First-principles data

[PBEsol+DMFT] Fe7W6 (space group R-3m, no. 166): linear specific heat coefficient γ = 89.89 mJ/(mol K²)
[r2SCAN meta-GGA] AlIrCoFe (space group F-43m, no. 216): E_above_hull = 71 meV per atom, atomisation energy per atom = 5.58 eV per atom, DOS at the Fermi level = 0.15 per eV per atom, band value of the electronic specific heat coefficient = 1.44 mJ/(mol K²), density = 10.93 g/cm³, DFT+SOC formation energy = -0.548 eV per atom
[PBEsol+DMFT] CuRuW (space group I4mm, no. 107): linear specific heat coefficient γ = 8.133 mJ/(mol K²)
[PBEsol+DMFT] NiYSiN (space group P4/nmm, no. 129), cell parameters taken from LaNiSiN: linear specific heat coefficient γ = 4.748 mJ/(mol K²)
[r2SCAN meta-GGA] V4Mo4Cr (space group I4/mmm): E_above_hull = 46 meV per atom, atomisation energy per atom = 5.04 eV per atom, DOS at the Fermi level = 0.67 per eV per atom, band value of the electronic specific heat coefficient = 14.31 mJ/(mol K²), density = 8.36 g/cm³
[r2SCAN+rVV10] AgSb2F12 (space group P-1): 50 K vibrational entropy = 50 J/(mol K), 100 K vibrational entropy = 132 J/(mol K), 200 K vibrational entropy = 278 J/(mol K), 298 K vibrational entropy = 390 J/(mol K), 600 K vibrational entropy = 622 J/(mol K), 1000 K vibrational entropy = 807 J/(mol K)
[r2SCAN meta-GGA] PtPdLi4H4 (space group P4/mmm, no. 123): E_above_hull = 1 meV per atom, atomisation energy per atom = 3.05 eV per atom, DOS at the Fermi level = 0.08 per eV per atom, band value of the electronic specific heat coefficient = 2.0 mJ/(mol K²), density = 5.64 g/cm³, DFT+SOC formation energy = -0.497 eV per atom
[r2SCAN+rVV10] In2Sr3P4 (space group Pnnm, no. 58): isochoric heat capacity C_V at T = 50 K = 69.3 J/(mol K), isochoric heat capacity C_V at T = 100 K = 140.4 J/(mol K), isochoric heat capacity C_V at T = 200 K = 194.4 J/(mol K), isochoric heat capacity C_V at T = 298 K = 209.7 J/(mol K), isochoric heat capacity C_V at T = 600 K = 220.5 J/(mol K), isochoric heat capacity C_V at T = 1000 K = 223.2 J/(mol K)